* tetragonal SrRh2GaSn (space group P4/nmm): DFT-r2SCAN absolute value of the nuclear quadrupole coupling constant of gallium 17.0 MHz, highest-frequency Ga NQR line 8.50 MHz, Vzz(Sn) -5.33 ×10²¹ V/m², EFG asymmetry parameter η at the Sn site 0.00
* Cs2CaAt2Cl2 (space group I4/mmm): r²SCAN+rVV10 absolute value of the nuclear quadrupole coupling constant of calcium 0.841 MHz, highest-frequency Ca NQR line 0.180 MHz, Vzz(At) 18.2 ×10²¹ V/m², EFG asymmetry parameter η at the At site 0.00, Vzz(Cl) 4.07 ×10²¹ V/m², EFG asymmetry parameter η at the Cl site 0.24
* orthorhombic ZrPtGe (space group Pnma): DFT-r2SCAN absolute value of the nuclear quadrupole coupling constant of germanium 25.3 MHz, highest-frequency Ge NQR line 4.21 MHz
* monoclinic Na2Yb2B2TeO10 (space group P2_1/c): DFT-r2SCAN absolute value of the nuclear quadrupole coupling constant of boron 2.63 MHz, highest-frequency B NQR line 1.35 MHz, Vzz(Te) 15.6 ×10²¹ V/m², EFG asymmetry parameter η at the Te site 0.32